Calculated properties

monoclinic USc<sub>2</sub>Ag<sub>2</sub>S<sub>6</sub> [C2/m] by r²SCAN → mean electron effective mass 20.00 electron masses
trigonal Sr<sub>3</sub>MgNb<sub>2</sub>O<sub>9</sub> (strontium magnesium niobate) [P-3m1] by r²SCAN → mean electron effective mass 0.88 electron masses
monoclinic FeCd<sub>2</sub>I<sub>6</sub> [C2/m] by r²SCAN+U+rVV10 → mean electron effective mass 1.60 electron masses
trigonal InSiO<sub>3</sub> [P-31m], under uniaxial strain of -3% in the [1-100] direction by r²SCAN → mean electron effective mass 0.35 electron masses
BaSiO3 [R-3m], -0.75% biaxial strain in the (0001) plane by SCAN → mean electron effective mass 0.43 electron masses
cubic SnS<sub>2</sub> (tin(IV) sulfide) [Fd-3m] by r²SCAN → mean electron effective mass 0.44 electron masses
rhombohedral Ga<sub>6</sub>NP<sub>4</sub>As [R3] by r²SCAN+D3(BJ)+SOC → mean electron effective mass 0.12 electron masses
cubic Ga<sub>3</sub>Li<sub>4</sub>Si<sub>3</sub>O<sub>12</sub>Cl [P-43n] by r²SCAN → mean electron effective mass 0.52 electron masses
rhombohedral Al<sub>5</sub>P<sub>2</sub>As<sub>2</sub>Sb [R3m] by LDA → mean electron effective mass 0.33 electron masses
monoclinic C<sub>4</sub>H<sub>3</sub>BrN<sub>2</sub> [P2<sub>1</sub>/c], 2 GPa by rVV10 → mean electron effective mass 3.74 electron masses
triclinic C<sub>8</sub>H<sub>12</sub>O<sub>4</sub> [P-1] by r²SCAN+D3(BJ) (remark: doubtful) → mean electron effective mass 4.47 electron masses
C6H4BrNO3 [P21/c], at 2 GPa by optB88-vdW → mean electron effective mass 1.96 electron masses